DFT results

At the r²SCAN level, Al1 O4 Sb1 (I41md, tetragonal) (at 300 K) shows a lattice thermal conductivity within one 100 nm grain (a) of 14 W/(m K), a lattice thermal conductivity within one 100 nm grain (b) of 14 W/(m K) and a lattice thermal conductivity within one 100 nm grain (c) of 16 W/(m K).

At the r²SCAN level, Al2 Ca1 P4 Sr2 (C2/m, monoclinic) (at 300 K) shows a lattice thermal conductivity within one 100 nm grain (a) of 2.3 W/(m K), a lattice thermal conductivity within one 100 nm grain (b) of 4.5 W/(m K) and a lattice thermal conductivity within one 100 nm grain (c) of 1.7 W/(m K).

According to r2SCAN+rVV10, In1 Se3 (P1, triclinic) (at 600 K) has a lattice thermal conductivity within one 100 nm grain (a) of 0.92 W/(m K), a lattice thermal conductivity within one 100 nm grain (b) of 0.34 W/(m K) and a lattice thermal conductivity within one 100 nm grain (c) of 0.48 W/(m K).

At the r2SCAN+rVV10 level, Ba2 Ge1 S2 Se2 (P21/m, monoclinic) (at 600 K) shows a lattice thermal conductivity within one 100 nm grain (a) of 0.52 W/(m K), a lattice thermal conductivity within one 100 nm grain (b) of 0.65 W/(m K) and a lattice thermal conductivity within one 100 nm grain (c) of 0.61 W/(m K).

According to r²SCAN, Cu1 Mg1 O2 (Cmme, orthorhombic) (at 300 K) has a lattice thermal conductivity within one 100 nm grain (a) of 12 W/(m K), a lattice thermal conductivity within one 100 nm grain (b) of 11 W/(m K) and a lattice thermal conductivity within one 100 nm grain (c) of 10 W/(m K).

According to r²SCAN, KSmF4 (Pnma) (at 600 K) has a lattice thermal conductivity within one 100 nm grain (a) of 1.4 W/(m K), a lattice thermal conductivity within one 100 nm grain (b) of 2.0 W/(m K) and a lattice thermal conductivity within one 100 nm grain (c) of 0.94 W/(m K).

According to r²SCAN, Ba1 Mg1 O8 S2 (R-3, rhombohedral) (at 300 K) has a lattice thermal conductivity within one 100 nm grain (a) of 2.4 W/(m K), a lattice thermal conductivity within one 100 nm grain (b) of 2.4 W/(m K) and a lattice thermal conductivity within one 100 nm grain (c) of 1.4 W/(m K).

According to r²SCAN, Cd1 Mg1 O2 (Cm, monoclinic) (at 300 K) has a lattice thermal conductivity within one 100 nm grain (a) of 5.0 W/(m K), a lattice thermal conductivity within one 100 nm grain (b) of 14 W/(m K) and a lattice thermal conductivity within one 100 nm grain (c) of 6.2 W/(m K).

At the r²SCAN level, Ga3 O7 V1 (R3m, rhombohedral) (at 300 K) shows a lattice thermal conductivity within one 100 nm grain (a) of 3.2 W/(m K), a lattice thermal conductivity within one 100 nm grain (b) of 3.2 W/(m K) and a lattice thermal conductivity within one 100 nm grain (c) of 2.9 W/(m K).

According to r2SCAN+rVV10, Ba3 In1 S6 Y1 (R-3c, rhombohedral) (at 300 K) has a lattice thermal conductivity within one 100 nm grain (a) of 1.2 W/(m K), a lattice thermal conductivity within one 100 nm grain (b) of 1.2 W/(m K) and a lattice thermal conductivity within one 100 nm grain (c) of 1.8 W/(m K).

At the r²SCAN level, Sr2Ti7O16 (R-3) (at 300 K) shows a lattice thermal conductivity within one 100 nm grain (a) of 2.1 W/(m K), a lattice thermal conductivity within one 100 nm grain (b) of 2.1 W/(m K) and a lattice thermal conductivity within one 100 nm grain (c) of 2.6 W/(m K).

According to r2SCAN+U, brownmillerite-type Sr2MnAlO5 (at 600 K) has a lattice thermal conductivity within one 100 nm grain (a) of 1.2 W/(m K), a lattice thermal conductivity within one 100 nm grain (b) of 1.7 W/(m K) and a lattice thermal conductivity within one 100 nm grain (c) of 2.2 W/(m K).

At the r²SCAN level, As1 Ca1 P1 (Pm, monoclinic) (at 600 K) shows a lattice thermal conductivity within one 100 nm grain (a) of 1.1 W/(m K), a lattice thermal conductivity within one 100 nm grain (b) of 3.0 W/(m K) and a lattice thermal conductivity within one 100 nm grain (c) of 0.95 W/(m K).

According to r2SCAN+rVV10, Ca2 I1 P1 (R-3m, rhombohedral) (at 600 K) has a lattice thermal conductivity within one 100 nm grain (a) of 1.5 W/(m K), a lattice thermal conductivity within one 100 nm grain (b) of 1.5 W/(m K) and a lattice thermal conductivity within one 100 nm grain (c) of 0.68 W/(m K).

At the r²SCAN level, Cr1 Er3 S6 (Pnnm, orthorhombic) (at 600 K) shows a lattice thermal conductivity within one 100 nm grain (a) of 0.70 W/(m K), a lattice thermal conductivity within one 100 nm grain (b) of 0.79 W/(m K) and a lattice thermal conductivity within one 100 nm grain (c) of 2.1 W/(m K).

According to r2SCAN+U, Co3 La1 O6 (C2/m, monoclinic) (at 600 K) has a lattice thermal conductivity within one 100 nm grain (a) of 17 W/(m K), a lattice thermal conductivity within one 100 nm grain (b) of 14 W/(m K) and a lattice thermal conductivity within one 100 nm grain (c) of 4.4 W/(m K).